Simulation summary

Crystal	Space group	Method	Result
Sc4AuAg2Cd	R-3m, no. 166	HSE06	volume of the unit cell (hexagonal axes) 490.8 Å³; number of atoms in the cell 24
LaLuAl2O6	P4/mmm	PBEsol	volume of the unit cell 101.8 Å³; number of formula units Z 1; volume per atom 10.18 Å³
CrMn	Fd-3m, no. 227	r2SCAN	volume of the unit cell (Z = 8) 226.4 Å³; volume per atom 14.15 Å³
Sc2SeN	P4/mmm, no. 123	PET-OMAD-S (machine-learned potential)	volume of the unit cell 61.79 Å³; number of atoms in the cell 4; volume per atom 15.45 Å³
α-platinum dioxide	P-3m1, no. 164	r2SCAN+D3(BJ)	volume of the unit cell 34.50 Å³; number of formula units Z 1; volume per atom 11.50 Å³
CuScO2	R3m	PBE	volume of the unit cell (hexagonal axes) 156.3 Å³; number of atoms in the cell 12
YTaBi2O8	Imm2, no. 44	SevenNet-0 (machine-learned potential)	volume of the unit cell (Z = 4) 707.5 Å³
Ba2AgCu	P4/mmm	r2SCAN+D3(BJ)	volume of the unit cell 125.8 Å³; number of formula units Z 1; volume per atom 31.44 Å³
LaCoAl6	P4/mmm, no. 123	r2SCAN	volume of the unit cell 148.1 Å³; number of formula units Z 1; volume per atom 18.52 Å³
CdIn2HfN4	I-42m	r2SCAN	volume of the unit cell 248.8 Å³; number of atoms in the cell 16; volume per atom 15.55 Å³
magnesium metavanadate (MgV2O6)	Amm2, no. 38	PBEsol	volume of the unit cell 267.8 Å³; number of atoms in the cell 18
ScRuAs	Pnma, no. 62	PBE	volume of the unit cell 198.7 Å³; number of formula units Z 4